{"compound": "Na7BiO6", "space_group": "C2/m", "method": "r²SCAN shifted to the HSE06 gap", "optical absorption edge at 1 μm⁻¹ (direct transitions only) [eV]": 3.14, "calculated energy difference ΔE (absorption onset minus band gap) [eV]": 0.39, "optical absorption edge at 10 μm⁻¹ (direct transitions only) [eV]": 3.51, "α at 589 nm (direct transitions only) [per μm]": 0.00, "theoretical maximum power conversion efficiency of a 0.5 μm thick solar cell from direct absorption [%]": 3.0}
{"compound": "KF2", "space_group": "C2", "method": "r²SCAN shifted to the HSE06 gap", "optical absorption edge at 1 μm⁻¹ (direct transitions only) [eV]": 4.43, "calculated energy difference ΔE (absorption onset minus band gap) [eV]": 0.08, "optical absorption edge at 10 μm⁻¹ (direct transitions only) [eV]": 4.76, "α at 589 nm (direct transitions only) [per μm]": 0.00, "theoretical maximum power conversion efficiency of a 0.5 μm thick solar cell from direct absorption [%]": 0.0}
{"compound": "RbNaTeCl₆", "space_group": "P312", "method": "r²SCAN shifted to the HSE06 gap + spin-orbit coupling", "optical absorption edge at 1 μm⁻¹ (direct transitions only) [eV]": 3.56, "calculated energy difference ΔE (absorption onset minus band gap) [eV]": 0.03, "optical absorption edge at 10 μm⁻¹ (direct transitions only) [eV]": 3.58, "α at 589 nm (direct transitions only) [per μm]": 0.00, "theoretical maximum power conversion efficiency of a 0.5 μm thick solar cell from direct absorption [%]": 1.0}
{"compound": "C14H14Cl2CuN2O2", "space_group": "P-1", "method": "r²SCAN+rVV10 shifted to the HSE06 gap", "optical absorption edge at 1 μm⁻¹ (direct transitions only) [eV]": 3.75, "calculated energy difference ΔE (absorption onset minus band gap) [eV]": 0.49, "optical absorption edge at 10 μm⁻¹ (direct transitions only) [eV]": 5.11, "α at 589 nm (direct transitions only) [per μm]": 0.00, "theoretical maximum power conversion efficiency of a 0.5 μm thick solar cell from direct absorption [%]": 0.5}
{"compound": "KYFeCl6", "space_group": "C2", "method": "r²SCAN+U+rVV10 shifted to the HSE06 gap", "optical absorption edge at 1 μm⁻¹ (direct transitions only) [eV]": 5.18, "calculated energy difference ΔE (absorption onset minus band gap) [eV]": 1.43, "optical absorption edge at 10 μm⁻¹ (direct transitions only) [eV]": 5.73, "α at 589 nm (direct transitions only) [per μm]": 0.00, "theoretical maximum power conversion efficiency of a 0.5 μm thick solar cell from direct absorption [%]": 0.0}
{"compound": "Cs₂CaP₄O₁₂", "space_group": "I4̄", "method": "r²SCAN shifted to the HSE06 gap", "optical absorption edge at 1 μm⁻¹ (direct transitions only) [eV]": 8.15, "calculated energy difference ΔE (absorption onset minus band gap) [eV]": 0.67, "optical absorption edge at 10 μm⁻¹ (direct transitions only) [eV]": 8.70, "α at 589 nm (direct transitions only) [per μm]": 0.00, "theoretical maximum power conversion efficiency of a 0.5 μm thick solar cell from direct absorption [%]": 0.0}
{"compound": "thenardite (anhydrous sodium sulfate)", "space_group": "Fddd", "method": "r²SCAN shifted to the HSE06 gap", "optical absorption edge at 1 μm⁻¹ (direct transitions only) [eV]": 8.43, "calculated energy difference ΔE (absorption onset minus band gap) [eV]": 1.32, "optical absorption edge at 10 μm⁻¹ (direct transitions only) [eV]": 9.20, "α at 589 nm (direct transitions only) [per μm]": 0.00, "theoretical maximum power conversion efficiency of a 0.5 μm thick solar cell from direct absorption [%]": 0.0}
{"compound": "MgBe2Te3", "space_group": "Cc", "method": "r²SCAN+rVV10 shifted to the HSE06 gap", "optical absorption edge at 1 μm⁻¹ (direct transitions only) [eV]": 3.79, "calculated energy difference ΔE (absorption onset minus band gap) [eV]": 1.03, "optical absorption edge at 10 μm⁻¹ (direct transitions only) [eV]": 4.31, "α at 589 nm (direct transitions only) [per μm]": 0.00, "theoretical maximum power conversion efficiency of a 0.5 μm thick solar cell from direct absorption [%]": 0.5}
{"compound": "C17H12N2O3", "space_group": "Cc", "method": "r²SCAN+rVV10 shifted to the HSE06 gap", "optical absorption edge at 1 μm⁻¹ (direct transitions only) [eV]": 3.18, "calculated energy difference ΔE (absorption onset minus band gap) [eV]": 0.20, "optical absorption edge at 10 μm⁻¹ (direct transitions only) [eV]": 3.31, "α at 589 nm (direct transitions only) [per μm]": 0.00, "theoretical maximum power conversion efficiency of a 0.5 μm thick solar cell from direct absorption [%]": 3.0}
{"compound": "Sr9Cu2Zn4O14", "space_group": "C2/m", "method": "r²SCAN shifted to the HSE06 gap", "optical absorption edge at 1 μm⁻¹ (direct transitions only) [eV]": 4.11, "calculated energy difference ΔE (absorption onset minus band gap) [eV]": 0.48, "optical absorption edge at 10 μm⁻¹ (direct transitions only) [eV]": 4.69, "α at 589 nm (direct transitions only) [per μm]": 0.00, "theoretical maximum power conversion efficiency of a 0.5 μm thick solar cell from direct absorption [%]": 0.1}
{"compound": "C9H12N2O5", "space_group": "P21", "method": "r²SCAN+rVV10 shifted to the HSE06 gap", "optical absorption edge at 1 μm⁻¹ (direct transitions only) [eV]": 5.39, "calculated energy difference ΔE (absorption onset minus band gap) [eV]": 0.05, "optical absorption edge at 10 μm⁻¹ (direct transitions only) [eV]": 6.28, "α at 589 nm (direct transitions only) [per μm]": 0.00, "theoretical maximum power conversion efficiency of a 0.5 μm thick solar cell from direct absorption [%]": 0.0}
{"compound": "KCaRhCl₆", "space_group": "P3̄1c", "method": "r²SCAN+rVV10 shifted to the HSE06 gap", "optical absorption edge at 1 μm⁻¹ (direct transitions only) [eV]": 3.72, "calculated energy difference ΔE (absorption onset minus band gap) [eV]": 0.03, "optical absorption edge at 10 μm⁻¹ (direct transitions only) [eV]": 3.83, "α at 589 nm (direct transitions only) [per μm]": 0.00, "theoretical maximum power conversion efficiency of a 0.5 μm thick solar cell from direct absorption [%]": 0.5}
{"compound": "CaGaTaO₅", "space_group": "C2/c", "method": "r²SCAN shifted to the HSE06 gap", "optical absorption edge at 1 μm⁻¹ (direct transitions only) [eV]": 5.65, "calculated energy difference ΔE (absorption onset minus band gap) [eV]": 0.34, "optical absorption edge at 10 μm⁻¹ (direct transitions only) [eV]": 6.12, "α at 589 nm (direct transitions only) [per μm]": 0.00, "theoretical maximum power conversion efficiency of a 0.5 μm thick solar cell from direct absorption [%]": 0.0}
{"compound": "C14H9ClF2O2S", "space_group": "P-1", "method": "r²SCAN+rVV10 shifted to the HSE06 gap", "optical absorption edge at 1 μm⁻¹ (direct transitions only) [eV]": 4.55, "calculated energy difference ΔE (absorption onset minus band gap) [eV]": 0.21, "optical absorption edge at 10 μm⁻¹ (direct transitions only) [eV]": 4.70, "α at 589 nm (direct transitions only) [per μm]": 0.00, "theoretical maximum power conversion efficiency of a 0.5 μm thick solar cell from direct absorption [%]": 0.0}
{"compound": "CsB₉H₁₄ (cesium tetradecahydrononaborate)", "space_group": "P1̄", "method": "r²SCAN shifted to the HSE06 gap", "optical absorption edge at 1 μm⁻¹ (direct transitions only) [eV]": 4.74, "calculated energy difference ΔE (absorption onset minus band gap) [eV]": 0.02, "optical absorption edge at 10 μm⁻¹ (direct transitions only) [eV]": 4.76, "α at 589 nm (direct transitions only) [per μm]": 0.00, "theoretical maximum power conversion efficiency of a 0.5 μm thick solar cell from direct absorption [%]": 0.0}
{"compound": "LiVO(PO₄) (LVOP)", "space_group": "P1̄", "method": "r²SCAN+U shifted to the HSE06 gap", "optical absorption edge at 1 μm⁻¹ (direct transitions only) [eV]": 3.40, "calculated energy difference ΔE (absorption onset minus band gap) [eV]": 0.18, "optical absorption edge at 10 μm⁻¹ (direct transitions only) [eV]": 4.99, "α at 589 nm (direct transitions only) [per μm]": 0.00, "theoretical maximum power conversion efficiency of a 0.5 μm thick solar cell from direct absorption [%]": 1.4}
{"compound": "InB₃O₆", "space_group": "C2", "method": "r²SCAN shifted to the HSE06 gap", "optical absorption edge at 1 μm⁻¹ (direct transitions only) [eV]": 5.98, "calculated energy difference ΔE (absorption onset minus band gap) [eV]": 0.71, "optical absorption edge at 10 μm⁻¹ (direct transitions only) [eV]": 7.03, "α at 589 nm (direct transitions only) [per μm]": 0.00, "theoretical maximum power conversion efficiency of a 0.5 μm thick solar cell from direct absorption [%]": 0.0}
{"compound": "Ca₂MnBr₆", "space_group": "P3̄1m", "method": "r²SCAN+U+rVV10 shifted to the HSE06 gap", "optical absorption edge at 1 μm⁻¹ (direct transitions only) [eV]": 5.31, "calculated energy difference ΔE (absorption onset minus band gap) [eV]": 0.23, "optical absorption edge at 10 μm⁻¹ (direct transitions only) [eV]": 5.82, "α at 589 nm (direct transitions only) [per μm]": 0.00, "theoretical maximum power conversion efficiency of a 0.5 μm thick solar cell from direct absorption [%]": 0.0}
{"compound": "RbTlCdF₄", "space_group": "I4mm", "method": "r²SCAN shifted to the HSE06 gap", "optical absorption edge at 1 μm⁻¹ (direct transitions only) [eV]": 5.39, "calculated energy difference ΔE (absorption onset minus band gap) [eV]": 0.12, "optical absorption edge at 10 μm⁻¹ (direct transitions only) [eV]": 5.41, "α at 589 nm (direct transitions only) [per μm]": 0.00, "theoretical maximum power conversion efficiency of a 0.5 μm thick solar cell from direct absorption [%]": 0.0}
{"compound": "NaGa(CO₃)₂", "space_group": "R3̄", "method": "r²SCAN shifted to the HSE06 gap", "optical absorption edge at 1 μm⁻¹ (direct transitions only) [eV]": 6.77, "calculated energy difference ΔE (absorption onset minus band gap) [eV]": 0.85, "optical absorption edge at 10 μm⁻¹ (direct transitions only) [eV]": 6.95, "α at 589 nm (direct transitions only) [per μm]": 0.00, "theoretical maximum power conversion efficiency of a 0.5 μm thick solar cell from direct absorption [%]": 0.0}
{"compound": "LuAgP₂S₆", "space_group": "P3̄1c", "method": "r²SCAN+rVV10 shifted to the HSE06 gap", "optical absorption edge at 1 μm⁻¹ (direct transitions only) [eV]": 3.37, "calculated energy difference ΔE (absorption onset minus band gap) [eV]": 0.08, "optical absorption edge at 10 μm⁻¹ (direct transitions only) [eV]": 3.87, "α at 589 nm (direct transitions only) [per μm]": 0.00, "theoretical maximum power conversion efficiency of a 0.5 μm thick solar cell from direct absorption [%]": 1.8}
{"compound": "AgCuSc₂O₄", "space_group": "P6̄m2", "method": "r²SCAN shifted to the HSE06 gap", "optical absorption edge at 1 μm⁻¹ (direct transitions only) [eV]": 3.57, "calculated energy difference ΔE (absorption onset minus band gap) [eV]": 0.50, "optical absorption edge at 10 μm⁻¹ (direct transitions only) [eV]": 3.78, "α at 589 nm (direct transitions only) [per μm]": 0.00, "theoretical maximum power conversion efficiency of a 0.5 μm thick solar cell from direct absorption [%]": 0.8}
{"compound": "Cs₃NbPoS₃", "space_group": "R3m", "method": "r²SCAN+rVV10 shifted to the HSE06 gap", "optical absorption edge at 1 μm⁻¹ (direct transitions only) [eV]": 2.97, "calculated energy difference ΔE (absorption onset minus band gap) [eV]": 0.11, "optical absorption edge at 10 μm⁻¹ (direct transitions only) [eV]": 3.05, "α at 589 nm (direct transitions only) [per μm]": 0.00, "theoretical maximum power conversion efficiency of a 0.5 μm thick solar cell from direct absorption [%]": 4.7}
{"compound": "Sr₂LuSbO₆", "space_group": "C2/m", "method": "r²SCAN shifted to the HSE06 gap", "optical absorption edge at 1 μm⁻¹ (direct transitions only) [eV]": 5.67, "calculated energy difference ΔE (absorption onset minus band gap) [eV]": 0.17, "optical absorption edge at 10 μm⁻¹ (direct transitions only) [eV]": 6.31, "α at 589 nm (direct transitions only) [per μm]": 0.00, "theoretical maximum power conversion efficiency of a 0.5 μm thick solar cell from direct absorption [%]": 0.0}